Calculated properties

We ran r2SCAN on ScPtP [Pnma] and found that its energy change ΔE on giving off solid Sc is 2.56 eV per atom.